Calculated properties

DFT-r2SCAN gives cubic AgZn7 (space group Fm-3m) an E_hull of 51 meV atom⁻¹, a cohesive energy Ec of 1.62 eV/atom, an electronic DOS g(EF) of 0.31 per eV per atom, a γ_band of 5.84 mJ/(mol K²) and a D_calc of 8.07 g/cc. DFT-r2SCAN gives hexagonal SrAlSi (space group P-6m2) an E_hull of 0.0 meV atom⁻¹, a cohesive energy Ec of 3.82 eV/atom, an electronic DOS g(EF) of 0.39 per eV per atom, a γ_band of 2.73 mJ/(mol K²) and a D_calc of 3.17 g/cc. Experiment gives SrAlSi (phase not stated) a Sommerfeld coefficient of 5.4 mJ/(mol K²). DFT-r2SCAN gives orthorhombic Nd2Cu2Cd (space group Cmmm) an E_hull of 0.0 meV atom⁻¹, an electronic DOS g(EF) of 0.79 per eV per atom, a γ_band of 9.30 mJ/(mol K²) and a D_calc of 7.64 g/cc. DFT-r2SCAN predicts that Ba2PtIn2 (space group C2/m) has an E_hull of 54 meV atom⁻¹, a cohesive energy Ec of 3.61 eV/atom, an electronic DOS g(EF) of 0.70 per eV per atom, a γ_band of 8.20 mJ/(mol K²), a D_calc of 7.06 g/cc and an E_form (SOC) of -0.682 eV/atom. DFT-r2SCAN predicts that tetragonal Y3In2Al (space group P4/mmm) has an E_hull of 56 meV atom⁻¹, a cohesive energy Ec of 4.00 eV/atom, an electronic DOS g(EF) of 0.43 per eV per atom, a γ_band of 6.00 mJ/(mol K²) and a D_calc of 5.70 g/cc. DFT-r2SCAN gives La2NiAs2 (space group P63/mmc) an E_hull of 49 meV atom⁻¹, a cohesive energy Ec of 5.07 eV/atom, an electronic DOS g(EF) of 0.19 per eV per atom, a γ_band of 2.25 mJ/(mol K²) and a D_calc of 6.71 g/cc. DFT-r2SCAN predicts that orthorhombic CoNi2B (space group Cmcm) has an E_hull of 71 meV atom⁻¹, a cohesive energy Ec of 5.20 eV/atom, an electronic DOS g(EF) of 0.68 per eV per atom, a γ_band of 6.40 mJ/(mol K²) and a D_calc of 8.40 g/cc. DFT-r2SCAN predicts that tetragonal Y2Pt3GaGe4 (space group P-4m2) has an E_hull of 56 meV atom⁻¹, a cohesive energy Ec of 5.20 eV/atom, an electronic DOS g(EF) of 0.24 per eV per atom, a γ_band of 5.6 mJ/(mol K²), a D_calc of 10.15 g/cc and an E_form (SOC) of -0.827 eV/atom. DFT-r2SCAN predicts that cubic MgHfPdAu (space group F-43m) has an E_hull of 23 meV atom⁻¹, a cohesive energy Ec of 4.54 eV/atom, an electronic DOS g(EF) of 0.50 per eV per atom, a γ_band of 4.72 mJ/(mol K²), a D_calc of 11.89 g/cc and an E_form (SOC) of -0.663 eV/atom. DFT-r2SCAN predicts that orthorhombic La6ZnGe2 (space group Immm) has an E_hull of 67 meV atom⁻¹, a cohesive energy Ec of 4.17 eV/atom, an electronic DOS g(EF) of 0.84 per eV per atom, a γ_band of 17.82 mJ/(mol K²) and a D_calc of 6.19 g/cc. DFT-r2SCAN gives trigonal Zr3C2 (space group P-3m1) an E_hull of 39 meV atom⁻¹, a cohesive energy Ec of 7.31 eV/atom, an electronic DOS g(EF) of 0.38 per eV per atom, a γ_band of 4.45 mJ/(mol K²) and a D_calc of 6.28 g/cc. r²SCAN+U+rVV10 gives AgFe2I6Cl2 (space group P-3) an E_hull of 170 meV atom⁻¹, an electronic DOS g(EF) of 0.40 per eV per atom, a γ_band of 10.4 mJ/(mol K²), a D_calc of 4.22 g/cc and an E_form (SOC) of -0.327 eV/atom. DFT-r2SCAN predicts that Ca2InSbN (space group P4/mmm) has an E_hull of 99 meV atom⁻¹, a cohesive energy Ec of 3.62 eV/atom, an electronic DOS g(EF) of 0.15 per eV per atom, a γ_band of 1.80 mJ/(mol K²), a D_calc of 4.95 g/cc and an E_form (SOC) of -0.841 eV/atom. DFT-r2SCAN gives monoclinic Dy3Ni19B10 (space group C2/m) an E_hull of 7 meV atom⁻¹, an electronic DOS g(EF) of 0.52 per eV per atom, a γ_band of 38.7 mJ/(mol K²) and a D_calc of 8.79 g/cc. DFT-r2SCAN gives cubic ScZr7 (space group Fm-3m) an E_hull of 88 meV atom⁻¹, a cohesive energy Ec of 5.41 eV/atom, an electronic DOS g(EF) of 1.43 per eV per atom, a γ_band of 26.96 mJ/(mol K²) and a D_calc of 6.07 g/cc. DFT-r2SCAN predicts that monoclinic Y2Nb3Ge4 (space group P21/c) has an E_hull of 10 meV atom⁻¹, a cohesive energy Ec of 5.59 eV/atom, an electronic DOS g(EF) of 0.47 per eV per atom, a γ_band of 9.99 mJ/(mol K²) and a D_calc of 7.31 g/cc.